Calculated properties

With r²SCAN+rVV10, we obtain for ClGaTe (#58) a lowest optical vibration at Γ of 23 cm⁻¹, a highest vibration at Γ, with the longitudinal shift of 380 cm⁻¹ and a least principal static permittivity of 5.46.

Calculations on P<sub>2</sub>S<sub>6</sub>Sn (#5) with r²SCAN+rVV10 yield a lowest optical vibration at Γ of 12 cm⁻¹ and a highest vibration at Γ, with the longitudinal shift of 613 cm⁻¹.

Calculations on SnClF (P4/nmm) with r²SCAN+rVV10 yield a lowest optical vibration at Γ of -86 cm⁻¹ and a highest vibration at Γ, with the longitudinal shift of 368 cm⁻¹.

With r²SCAN+rVV10, we obtain for HgIn<sub>4</sub>P<sub>4</sub>S (#160) a lowest optical vibration at Γ of 22 cm⁻¹ and a highest vibration at Γ, with the longitudinal shift of 342 cm⁻¹.

Calculations on MgAlF5 (C2/c) with r²SCAN+rVV10 yield a lowest optical vibration at Γ of 62 cm⁻¹ and a highest vibration at Γ, with the longitudinal shift of 846 cm⁻¹.

Calculations on BiCl<sub>4</sub>Na (#2) with r²SCAN+rVV10 yield a lowest optical vibration at Γ of 43 cm⁻¹, a highest vibration at Γ, with the longitudinal shift of 291 cm⁻¹ and a mean frequency of the polar vibrations of 69 cm⁻¹.

Calculations on Cl<sub>2</sub>O<sub>11</sub>Te<sub>4</sub>Zr<sub>2</sub> (#2) with r²SCAN+rVV10 yield a lowest optical vibration at Γ of 49 cm⁻¹, a highest vibration at Γ, with the longitudinal shift of 942 cm⁻¹ and a least principal static permittivity of 10.98.

Calculations on B<sub>2</sub>F<sub>7</sub>Rb (#15) with r²SCAN+rVV10 yield a lowest optical vibration at Γ of 31 cm⁻¹ and a highest vibration at Γ, with the longitudinal shift of 1297 cm⁻¹.

Calculations on PdBe3 (Pm-3n) with r2SCAN meta-GGA yield a lowest optical vibration at Γ of -115 cm⁻¹ and a highest vibration at Γ, without the longitudinal shift of 689 cm⁻¹.

Calculations on PtGa2Se4 (I4/m) with r²SCAN+rVV10 yield a lowest optical vibration at Γ of 85 cm⁻¹, a highest vibration at Γ, with the longitudinal shift of 291 cm⁻¹ and a polar coupling factor 1/ε∞ − 1/ε0 of 0.0251.

With r²SCAN+rVV10, we obtain for GeS (#63) a lowest optical vibration at Γ of -157 cm⁻¹ and a highest vibration at Γ, with the longitudinal shift of 339 cm⁻¹.

Calculations on Br<sub>4</sub>CLu<sub>2</sub>N<sub>2</sub> (#12) with r²SCAN+D4 yield a lowest optical vibration at Γ of 51 cm⁻¹ and a highest vibration at Γ, with the longitudinal shift of 2076 cm⁻¹.